| Formula | Symmetry | System | Method | Remark | Result |
|---|---|---|---|---|---|
| InGa2AlS6 | C2/c | (001) surface, 9.3 Å film | r2SCAN+SOC | - | surface electron affinity 4.79 eV |
| C5H9ErN2O8 | C2221, orthorhombic | - | r2SCAN+rVV10 | - | incompressibility 48 GPa |
| a-B21Cu59Pd13Zr7 | - | - | r2SCAN meta-GGA | a learned potential made the glass; this method failed its lab check | total thermal conductivity k (100 K) 2.16 W m-1 K-1; total thermal conductivity k (150 K) 3.04 W m-1 K-1; total thermal conductivity k (200 K) 3.86 W m-1 K-1; total thermal conductivity k (250 K) 4.67 W m-1 K-1; total thermal conductivity k (400 K) 7.07 W m-1 K-1; total thermal conductivity k (500 K) 8.68 W m-1 K-1 |
| Ti2Cr3Fe | R-3m | - | r2SCAN meta-GGA | - | saturation magnetic polarisation Js 0.29 T; electron spin polarisation at εF 34 % |
| Cs3Ce3PuSe8 | R-3m | - | r2SCAN+rVV10 | - | DOS at EF with SOC 1.12 per eV per atom |
| scheelite-type sodium pertechnetate | - | - | r2SCAN meta-GGA | - | 1D u_rms(Na) at 298 K 0.151 Å; 1D u_rms(Tc) at 298 K 0.110 Å; 1D u_rms(O) at 298 K 0.135 Å |
| Co3NiAl4 | P4/mmm | - | r2SCAN meta-GGA | - | Co 3d contribution to N(EF) in states per eV per Co atom 0.37; Ni 3d contribution to N(EF) in states per eV per Ni atom 0.41; Al 3p contribution to N(EF) in states per eV per Al atom 0.13 |
| CoPt6Zn | P4/mmm | - | r2SCAN meta-GGA | - | unscreened Drude ħω_p 5.95 eV; lowest principal unscreened plasma frequency 5.44 eV; localized surface plasmon resonance quality factor −ε1/ε2 at 633 nm 0.58; solar absorptance αs (opaque) 29 %; luminous transmittance T_lum for a 10 nm thin film 17 %; width of the energy range where the principal components of Re ε differ in sign 0.00 eV |
| Fm-3m Cu (110)/P42/mnm TiO2 (100) | - | - | r2SCAN+rVV10 with HSE06 band edges | this method failed a lab check: a barrier's change between two metals on one substrate | electron injection barrier 0.463 eV; hole injection barrier 2.91 eV |
| Gd(SeO3)Cl | Pnma, orthorhombic | at 300 K | r2SCAN meta-GGA | - | cubic-to-harmonic force ratio in percent at classical thermal displacements 16; 4ph percentage of the scattering rate of heat-carrying modes 26; coherences' conductivity κC as a percentage of total lattice thermal conductivity 14 |
| Nb6NiGa | Pm-3 | - | r2SCAN meta-GGA | - | total magnetic moment per atom 0.23 μB/atom |
| Sc6CN2 (001) | C2/m, monoclinic | top layer N, then Sc, Sc and N | r2SCAN meta-GGA | - | WF 3.75 eV |
| GdSiBO5 | P31, trigonal | - | r2SCAN meta-GGA | - | calculated Eg 4.31 eV |
| Sc3Fe | Cmcm, orthorhombic | - | r2SCAN meta-GGA | - | incompressibility 61 GPa |
| Sr5Ag4Zn | P4/mmm | - | r2SCAN meta-GGA | - | average QTAIM charge of Sr 1.28 e; average QTAIM charge of Ag -1.28 e; average QTAIM charge of Zn -1.25 e |
| VCu8 | I4/mmm, tetragonal | - | DFT (PBEsol) | - | average DOS within approximately ±0.2 eV of the Fermi level 0.741 states/eV per atom; spin polarisation near the Fermi level 33.48 %; largest atomic spin magnetic moment 1.735 μ_B |